First-principles data

We ran r²SCAN on monoclinic Ag2GeS3 (#14) and found that its unit cell volume is 531.9 Å³, its number of atoms in the cell is 24 and its volume per atom is 22.16 Å³.
We ran BLYP on Ga2Sn2S5 (Pna21) and found that its cell volume V is 1002 Å³ and its number of atoms in the cell is 36.